First-principles data

Crystal; Symmetry; System; lab value; Functional; Result
Zn2RhF8; C2/m; -; -; r2SCAN meta-GGA; "field gradient Vzz (Zn) -4.55 ×10²¹ V/m²; field gradient's asymmetry (Zn) 0.12; quadrupole coupling size (Zn) 13.4 MHz; highest NQR line (Zn) 4.01 MHz; field gradient Vzz (Rh) -22.7 ×10²¹ V/m²; field gradient's asymmetry (Rh) 0.05"
Ti3W3Al2; R32, rhombohedral; (10-10) face, 10.2-Å-thick slab; -; optB88-vdW; density of states within about 0.2 eV of the Fermi level 1.028 states/eV per atom
PuIr3B2; P6/mmm, hexagonal; -; -; r2SCAN meta-GGA; bulk modulus 262 GPa
Mg3Se2S; Cc, monoclinic; S_Se defect, 4a site at x = 0.38, y = 0.25, z = 0.63, growth conditions giving the lowest defect formation energy; -; r2SCAN+rVV10 with HSE06 band edges; formation energy with Fermi level in mid gap 0.10 eV
Ni3InN; Pm-3m, cubic; Sc_In defect, sublattice concentration 1/8; -; DFT (PBEsol); density of states within about 0.4 eV of the Fermi level 0.481 states/eV per atom
TiO2; P42/n, tetragonal; -; TiO2 (anatase, I41/amd): smallest direct gap = 3.5 eV; HSE06 hybrid DFT; computed least direct gap 5.15 eV
TiRh2Pt; P4/mmm, tetragonal; -; -; r2SCAN meta-GGA; "electrons per atom (filled shells, Ti 3d) 2.8; band centre from the Fermi level (filled shells, Ti 3d) -2.58 eV; electrons per atom (filled shells, Rh 4d) 8.2; band centre from the Fermi level (filled shells, Rh 4d) -2.85 eV; electrons per atom (filled shells, Pt 5d) 8.8; band centre from the Fermi level (filled shells, Pt 5d) -4.05 eV"
SrZn2Al2; I4/mmm, tetragonal; -; -; r2SCAN meta-GGA; "reflectance (450 nm) 58 %; reflectance (550 nm) 58 %; reflectance (633 nm) 54 %; reflectance (650 nm) 53 %"